Simulation summary

- CsCaHfNbO6 (F-43m): PBEsol unit-cell volume (Z = 4) 545.7 Å³
- VSnS4 (P-3m1): PBE+D3(BJ) cell volume V (12 atoms) 234.8 Å³
- Kr (krypton) (No. 194): r²SCAN+rVV10 volume of the conventional unit cell (2 atoms) 86.06 Å³
- BaZrIr (No. 129): r2SCAN unit-cell volume (6 atoms) 170.7 Å³, volume per atom 28.44 Å³
- HfTa<sub>5</sub>Sn<sub>2</sub> (No. 115): r2SCAN volume of the unit cell 151.9 Å³, number of formula units Z 1
- wurtzite indium arsenide: SCAN unit cell volume 113.0 Å³, number of atoms in the cell 4
- alpha-chromium: MS2 unit cell volume 22.17 Å³, number of atoms in the cell 2, volume per atom 11.09 Å³
- Ba9BiV5O24 (Cm): r2SCAN unit-cell volume 1274 Å³, number of atoms in the cell 78, volume per atom 16.33 Å³
- K<sub>3</sub>V<sub>5</sub>O<sub>14</sub> (potassium pentavanadate) (No. 2): r²SCAN+rVV10 conventional cell volume 660.0 Å³, number of formula units Z 2
- RuO<sub>4</sub> (ruthenium tetroxide) (No. 121): HSE06+D3 cell volume 167.2 Å³, number of formula units Z 2
- TiNbIr<sub>6</sub> (No. 123): HSE06 volume of the unit cell (8 atoms) 114.8 Å³
- Ti<sub>4</sub>Co<sub>5</sub>Zn (No. 123): r2SCAN unit-cell volume (Z = 1) 129.7 Å³, volume per atom 12.97 Å³
- La<sub>3</sub>Au<sub>4</sub>Al<sub>4</sub> (No. 71): r2SCAN unit cell volume (Z = 2) 506.4 Å³
- Mg<sub>2</sub>Al<sub>2</sub>Se<sub>3</sub>Te<sub>2</sub> (No. 164): r²SCAN+D4 unit cell volume 234.3 Å³, number of atoms in the cell 9, volume per atom 26.04 Å³
- VO<sub>2</sub>F (vanadium dioxyfluoride) (No. 9): r2SCAN unit-cell volume 194.1 Å³, number of formula units Z 4
- BaAg2SnS4 (I222): r²SCANh unit cell volume 405.6 Å³, number of atoms in the cell 16, volume per atom 25.35 Å³
- ThTe<sub>2</sub> (thorium ditelluride) (No. 62): r²SCAN+rVV10 unit-cell volume (Z = 4) 379.7 Å³
- CsRbCu<sub>2</sub>F<sub>6</sub> (No. 97): HSE06 unit cell volume 327.0 Å³, number of formula units Z 2, volume per atom 16.35 Å³
- Sn<sub>3</sub>PbSi<sub>2</sub> (No. 44): r2SCAN unit cell volume 368.0 Å³, number of atoms in the cell 12
- Tl<sub>4</sub>NpO<sub>5</sub> (No. 87): r²SCAN+rVV10 unit cell volume (Z = 2) 375.0 Å³, volume per atom 18.75 Å³
- AgLiIn<sub>2</sub>Te<sub>4</sub> (No. 42): PET-OMat-S+D3(BJ) (machine-learned potential) unit-cell volume (32 atoms) 1040 Å³
- SnO<sub>2</sub> (tin dioxide) (No. 166): BEEF-vdW unit-cell volume (hexagonal axes) 395.1 Å³, number of atoms in the cell 27
- Ge<sub>2</sub>SeS<sub>3</sub> (No. 5): PBEsol volume of the conventional unit cell 291.5 Å³, number of formula units Z 2
- SnGeS2 (P4/mmm): PBEsol conventional cell volume 85.42 Å³, number of formula units Z 1, volume per atom 21.36 Å³